DFT results

formula, space group, system, method, result
TiPtZnIn, F-43m, cell parameters taken from TiNiZnIn, HSE, lowest Γ-point phonon frequency excluding acoustic modes (imaginary reported as negative) 127.4 1/cm
cubic germanium telluride (100) grown on cubic calcium selenide (100), -, -, r2SCAN+rVV10, ideal work of separation (W_sep) 0.669 J/m^2; shortest interatomic distance across the interface 3.04 Å; interface dipole 0.722 eV